DFT results

## Ca₂CrH₆ (calcium chromium hydride) (Fm3̄m, no. 225)
r²SCAN+SOC results
magnetocrystalline anisotropy constant: -0.24 MJ/m³
magnetocrystalline anisotropy (MCA): -0.14 meV per magnetic atom
spin-only saturation magnetization μ₀M_s: 0.25 T

## HfAu₃ intermetallic (I4/mmm, no. 139)
MACE-MPA-0 (machine-learned potential) results
wavenumber of the lowest-lying optical phonon at the Brillouin zone centre (negative if imaginary): 85.71 1/cm